{"formula": "Mg2Ta2O7", "sg": "P-1", "xc": "r2SCAN", "conventional cell volume [Å³]": 138.7, "number of atoms in the cell": 11}
{"formula": "TiTa5Ge3", "sg": "R3", "xc": "PET-OMat-S (machine-learned potential)", "unit cell volume (hexagonal axes, Z = 3) [Å³]": 490.8}
{"formula": "Cs4IrO4", "sg": "C2/m", "xc": "r2SCAN+rVV10", "volume of the conventional unit cell (18 atoms) [Å³]": 431.1}
{"formula": "Hf4ZrO10", "sg": "C2/m", "xc": "MACE-MPA-0 (machine-learned potential)", "conventional cell volume [Å³]": 329.8, "number of formula units Z": 2}
{"formula": "Ni3Sn2Sb2", "sg": "C2/m", "xc": "PBEsol", "cell volume V [Å³]": 248.8, "number of atoms in the cell": 14, "volume per atom [Å³]": 17.77}
{"formula": "Mn3Pd4Ag", "sg": "Pmmm", "xc": "r2SCAN", "volume of the unit cell [Å³]": 120.8, "number of atoms in the cell": 8}
{"formula": "Be2PN3", "sg": "Cmc21", "xc": "r2SCAN+rVV10", "cell volume V (24 atoms) [Å³]": 186.7}
{"formula": "YbPtAl", "sg": "Pnma", "xc": "r2SCAN", "unit cell volume (12 atoms) [Å³]": 232.1}
{"formula": "hexagonal close-packed tantalum metal", "xc": "PET-OMAD-S (machine-learned potential)", "volume of the unit cell (2 atoms) [Å³]": 36.29, "volume per atom [Å³]": 18.15}
{"formula": "LaYSn2", "sg": "Pm", "xc": "r2SCAN", "volume of the unit cell (4 atoms) [Å³]": 120.1, "volume per atom [Å³]": 30.01}
{"formula": "Pb2TiRuO6", "sg": "P4/mmm", "xc": "MACE-MPA-0 (machine-learned potential)", "unit-cell volume [Å³]": 126.8, "number of formula units Z": 1}
{"formula": "zincblende aluminum antimonide", "xc": "PBEsol", "cell volume [Å³]": 234.7, "number of atoms in the cell": 8}